First-principles data

Li2GaBO4 (space group I-4) by r²SCAN => shortest B–O bond length 1.49 angstrom, shortest Ga–O bond length 1.84 angstrom, shortest Li–O bond length 1.92 angstrom
Hg2Ge2AsP3 (space group C2) by r²SCAN => shortest Ge–P bond length 2.34 angstrom, shortest Ge–As bond length 2.43 angstrom, shortest Hg–P bond length 2.54 angstrom
Y2Ir5InB2 (space group P4/mbm) by r²SCAN => shortest Ir–B bond length 2.23 angstrom, shortest Y–B bond length 2.78 angstrom, shortest Ir–In bond length 2.80 angstrom
tetragonal double perovskite Ba2HoTaO6 by r²SCAN => shortest Ta–O bond length 2.00 angstrom, shortest Ho–O bond length 2.23 angstrom, shortest Ba–O bond length 2.86 angstrom